| Formula | Space group | System | Method | Remark | net magnetic moment μ [μB per atom] |
|---|---|---|---|---|---|
| tetragonal LiSr2CoN2 | #136 | - | r2SCAN | - | 0.3 |
| hexagonal Sc4Zr2Si3B3Se3 | #189 | - | r2SCAN | - | 0.0 |
| orthorhombic Mg2TaN3 | #36 | - | r2SCAN | - | 0.0 |
| KNa3Rh2O6 | C2/m | - | r2SCAN | - | 0.0 |
| monoclinic Sr8Co3N8 | #12 | - | r2SCAN | - | 0.0 |
| PuBe4H12 | Im-3 | - | r2SCAN | - | 0.0 |
| MAX-phase chromium aluminum carbide | - | - | RPBE | in its own antiferromagnetic order | 0.0 |
| Fe2Ni5Pd2 | C2/m | - | r2SCAN | - | 1.2 |
| monoclinic Fe2CoP6 | #10 | - | r2SCAN | the magnetic order is undecided | 0.1 |
| Ir4Co | - | (0001) slab, about 11 Å thick ({111} on the underlying cubic axes), with Ru for the outermost Ir | PBEsol | - | 0.3 |
| orthorhombic CsFeBr4 | #62 | - | r²SCAN+U+rVV10 | - | 0.0 |
| monoclinic Ca2Ti3O8 | #12 | - | HSE06 | - | 0.0 |
| Ni7Pt3 | Pmm2 | - | r2SCAN | - | 0.7 |
| AgCdAlTeSe2 | C2221 | - | r2SCAN | - | 0.0 |
| orthorhombic V6Fe5Co | #71 | - | r2SCAN | - | 0.1 |
| Fe2GeO5 | Pmc21 | - | HSE06 | - | 0.0 |